Calculated properties

1. titanium vanadium carbide (Ti2V3C4) in C2/m, No. 12: r2SCAN magnetic moment per formula unit 0.00 μB
2. zirconium chromium silicide (Zr2Cr4Si5) in Ibam, No. 72: r2SCAN magnetic moment per formula unit 0.00 μB
3. cesium silver titanium oxide (CsAg3TiO4) in P-43m, No. 215: r²SCAN+rVV10 magnetic moment 0.00 μB per formula unit
4. thallium praseodymium sulfide (TlPrS2) in R-3m, No. 166: PBEsol+SOC (remark: other calculations of this phase find no net moment) magnetic moment 1.95 μB per formula unit
5. intermetallic Co2RhPt3 in Cmmm, No. 65: r2SCAN net magnetic moment 6.40 μB/formula unit
6. ThVN3 in Pm-3m: r2SCAN total spin moment per formula unit 0.00 μB
7. B3 AgBr: r2SCAN total magnetic moment 0.00 μB per formula unit
8. Cu2CdSnTe4 in I-42m: r²SCAN+rVV10 total magnetization 0.00 μB per formula unit
9. intermetallic Lu3Sc4MgIr8 in Pm-3m, No. 221: r2SCAN magnetic moment per formula unit 0.00 μB
10. intermetallic LaSm3 in P6_3/mmc, No. 194: r2SCAN (remark: 4f moments left out) total spin moment 0.00 μB/formula unit
11. Zn2SiS4 in Pmc21: r²SCANh magnetic moment per formula unit 0.00 μB
12. lead palladium oxide (PbPdO2) in Imma, No. 74: r2SCAN total spin moment 0.00 μB/formula unit
13. intermetallic NaHg7 in P-6m2, No. 187: r2SCAN total spin moment 0.00 μB per formula unit
14. Ba5Al in C2/m: r2SCAN net moment 0.09 μB/formula unit
15. intermetallic TaV2Al in Fm-3m, No. 225: r2SCAN magnetic moment 0.00 μB per formula unit
16. K2NaInP2 in Ibam: r²SCAN+rVV10 total magnetization 0.00 μB per formula unit